Computed values

[PET-OMAD-S (machine-learned potential)] TiW2 in Cmmm: unit-cell volume = 187.3 Å³, number of atoms in the cell = 12
[revTPSS] Ni3GaGe4Si in Imm2: cell volume V = 262.6 Å³, number of formula units Z = 2, volume per atom = 14.59 Å³
[SevenNet-l3i5 (machine-learned potential)] NiPdSn8 in C222: unit cell volume = 479.3 Å³, number of atoms in the cell = 20
[r2SCAN+D3(BJ)-ATM] Nb2AgCl12 in P-1: conventional cell volume (15 atoms) = 381.5 Å³
[SevenNet-0 (machine-learned potential)] Cu5AgSe in P4/mmm: unit cell volume = 102.5 Å³, number of formula units Z = 1
[r2SCAN+D3(BJ)] C10H8As3O6Nb in C2: unit cell volume = 758.2 Å³, number of formula units Z = 2
[revPBE] IrS2 (iridium disulphide) in Pnnm: volume of the conventional unit cell (Z = 2) = 102.5 Å³
[PBE] NaAuF4 (sodium tetrafluoroaurate(III)) in I4/mcm: volume of the unit cell (Z = 4) = 360.0 Å³
[r2SCAN+rVV10] Na5AgP6O18 in P1: unit-cell volume (Z = 1) = 377.1 Å³
[PBE] SnZnO2 in P-4m2: cell volume (4 atoms) = 62.97 Å³
[PBEsol] SrAuZn2Ga in I4mm: cell volume (10 atoms) = 202.2 Å³
[SevenNet-0 (machine-learned potential)] Rb2NbO3F in I4mm: unit cell volume (Z = 2) = 242.1 Å³
[r2SCAN] La4Pt3Te in P63/mmc: volume of the unit cell (16 atoms) = 468.0 Å³
[r2SCAN+U] calcite-type vanadium(III) borate: cell volume (hexagonal axes) = 270.0 Å³, number of atoms in the cell = 30, volume per atom = 9.000 Å³
[HSEsol] CsAgBr2 in Cmcm: unit cell volume = 525.8 Å³, number of atoms in the cell = 16
[r2SCAN+D3] sperrylite (platinum diarsenide): cell volume (12 atoms) = 213.7 Å³, volume per atom = 17.81 Å³
[optPBE-vdW] PtZn8 in I4/mmm: unit cell volume = 270.2 Å³, number of formula units Z = 2, volume per atom = 15.01 Å³
[PET-OMat-S (machine-learned potential)] Pd3Al in I4/mcm: unit cell volume = 238.9 Å³, number of atoms in the cell = 16, volume per atom = 14.93 Å³
[AM05] Sn3Ga in Pm-3m: cell volume V = 97.88 Å³, number of formula units Z = 1
[r2SCAN] Mn3Pd2Au in P4/mmm: unit-cell volume (6 atoms) = 91.62 Å³
[r2SCAN+U] K2BaV2(PO4)4 in C2/m: conventional cell volume = 697.5 Å³, number of atoms in the cell = 50
[MACE-MPA-0 (machine-learned potential)] Ba2SnO4 (dibarium stannate) in Pbam: cell volume V = 247.6 Å³, number of atoms in the cell = 14
[PBEsol] Na2HgS2 in I4/mmm: volume of the unit cell (Z = 2) = 255.8 Å³
[r2SCAN+rVV10] Ti2VMoTe5 in P-1: cell volume V (72 atoms) = 1719 Å³
[r2SCAN] SrMg2Zn2O5 in C2/m: unit cell volume = 226.8 Å³, number of atoms in the cell = 20
[PBEsol] Pb2LaNbO6 in C2/m: conventional cell volume = 304.6 Å³, number of formula units Z = 2, volume per atom = 15.23 Å³
[PBE+U] FeNi7Ge4O16 in P-1: unit cell volume = 310.2 Å³, number of formula units Z = 1, volume per atom = 11.08 Å³
[MS2] TaNbWMo in F-43m: conventional cell volume = 264.7 Å³, number of formula units Z = 4
[PBEsol] Hf2ZrV2O10 in R3m: unit cell volume (hexagonal axes) = 444.0 Å³, number of formula units Z = 3
[MACE-MPA-0 (machine-learned potential)] BaBiO3 (barium bismuth oxide) in R3: unit cell volume (hexagonal axes, Z = 6) = 566.9 Å³
[r2SCAN+U] CsFeCrO4 in Pna21: conventional cell volume = 512.7 Å³, number of atoms in the cell = 28
[r2SCAN] Cu(BF4)F in P4/n: unit cell volume = 150.8 Å³, number of formula units Z = 2